Simulation summary

With r²SCAN+D3(BJ), we obtain for CdZnO2 in P-4m2 (on the lattice of MgZnO2) a calculated bandgap energy of 0.40 eV. Calculations on NaHg2F6 in C2/m with r²SCAN+rVV10 yield a calculated bandgap energy of 0.00 eV.